DFT results

With DFT-LDA, we obtain for beta-Sn3N4 (space group P63/m) a cell volume V of 222.2 Å³, a number of atoms in the cell of 14 and a volume per atom of 15.87 Å³.
Calculations on PtWSe4 (space group P2/m, #10) with optB88-vdW yield a cell volume V of 136.4 Å³ and a number of formula units Z of 1.